Calculated properties

When the (021) surface of SrAlSi5O2N7 (P1) is calculated with r²SCAN (remark: may be polar), the surface energy per unit area is 2.1 J m-2.

When Ag2HgSnTeS3 (Cm) is calculated with r²SCAN+rVV10, the sulfur 3p band centre (filled states only, valence band top at zero) is -3.35 eV.

We ran r²SCAN on the strontium cobalt nickel germanide SrCoNiGe2 (I-4m2) and found that its N_4d(EF) of Sr in states/(eV·Sr atom) is 0.27, its N_3d(EF) of Co in states/(eV·Co atom) is 0.51, its N_3d(EF) of Ni in states/(eV·Ni atom) is 0.44, its N_4s(EF) of Ge in states/(eV·Ge atom) is 0.030 and its N_4p(EF) of Ge in states/(eV·Ge atom) is 0.30.

When the CoSn-type NiIn (10-11) surface (terminated by 2 Ni over In) is calculated with r²SCAN, the work function Φ is 4.4 eV.

We ran r²SCAN+rVV10 with HSE06 band edges on PtSb(10-11) deposited on SiC2N4(100) (remark: this method failed a lab check: a barrier's change between two metals on one substrate) and found that its n-type barrier height is 3.30 eV and its p-type barrier height is 2.26 eV.

We ran r²SCAN+rVV10 on BiSAt (P2_1/m) and found that its Bi 6s PDOS per atom integrated over occupied states is 2.0, its bismuth 6s band centre (filled states only, valence band top at zero) is -9.92 eV, its Bi 6p PDOS per atom integrated over occupied states is 2.3, its S 3p PDOS per atom integrated over occupied states is 4.6, its sulfur 3p band centre (filled states only, valence band top at zero) is -2.04 eV and its At 6p PDOS per atom integrated over occupied states is 5.2.

When V2P3O10 (P21/m) is calculated with r²SCAN+U, the Weiss constant θ is 451 K.

We ran AMSET without the carriers' screening of phonons (r²SCAN's bands fitted to HSE06's, with spin-orbit coupling) on the Li-Hf-Pd-In compound LiHfPdIn (F-43m) (temperature: 600, bands: hse06, carriers: holes, doping: 19) and found that its AMSET-calculated hole mobility μh at 600 K is 67 cm2/V·s, its hole drift mobility along the second-best axis at T = 600 K from AMSET is 67 cm2/V·s, its Fröhlich scattering fraction for holes in the impurity-free crystal at 600 K is 93 %, its inverse hole lifetime due to polar phonons in the impurity-free crystal at 600 K is 45.5 per ps, its AMSET-calculated mobility at 600 K for a hole concentration of 10¹⁹ cm⁻³ is 58 cm2/V·s and its hole conductivity σp from AMSET (10¹⁹ holes/cm³, 600 K) is 94 S/cm.

We ran r²SCAN with HSE06 band edges on Al_Sn in zinc tin fluoride ZnSnF6 (R-3) (in the growth regime where the defect forms most readily) (remark: further charges may be stable) and found that its defect formation energy at the valence band maximum (q = -1) is 3.62 eV.

We ran Boltzmann equation in the hybrid HSE06 on the molybdenum oxide Mo2O3 (R-3c) and found that its HSE06 BTE fraction of phonon thermal conductivity arising from intermode tunneling at 300 K is 0.48 % and its HSE06 mean relative line width of the phonon modes at 300 K from the Peierls-Boltzmann equation is 0.39 %.

When the titanium tantalum silicide Ti2TaSi6 (C222) is calculated with WC, the average volume per atom is 14 A^3/atom.

When the potassium magnesium plutonium chloride KMgPuCl6 (P-31c) is calculated with r²SCAN+rVV10, the heat of formation is -2.3 eV per atom.